At the DFT (LDA) level, Sr₃W₂O₉ (strontium tungsten oxide) [R-3m] shows a unit cell volume (hexagonal axes, 42 atoms) of 516.7 Å³. At the DFT-r2SCAN level, Lu4CuIn3 [P4/mmm] shows a unit cell volume (8 atoms) of 186.6 Å³.